Calculated properties

monoclinic GaCaBaGeN (No. 11)
functional: r2SCAN meta-GGA
density of states at the Fermi level: 0.016 per eV per atom

rhombohedral BiY₃Tl₄S₈ (No. 166)
functional: r²SCAN+rVV10
per-atom electron population of the occupied Bi(6p) states: 2.1
per-atom electron population of the occupied S(3p) states: 4.7
mean energy of the filled sulfur 3p states measured from the valence band edge: -2.55 eV

MnF4 (Pnma)
functional: r²SCAN+U+rVV10
average Bader volume per Mn atom: 6.4 Å^3
average Bader volume per F atom: 13.8 Å^3

wurtzite GaN (P63mc), S on N's site next to interstitial F
functional: HSE06 hybrid DFT
remark: the host may rearrange around S_N–F_i(+2)
metastable trap level Et − Ev (2+/+): 0.92 eV
metastable trap depth Ec − Et (2+/+): 2.28 eV